Calculated properties

At the r2SCAN+rVV10 level, Cs2RbKI4 (Pmm2) shows a magnetic moment per formula unit of 0.00 μB.
At the DFT-r2SCAN level, MgZrNi (P4/mbm) shows a magnetic moment per formula unit of 0.00 μB.